Computed values

SrLa3Zn2 in P4/mmm
functional: r2SCAN meta-GGA
hydrostatic bulk modulus: 29.2 GPa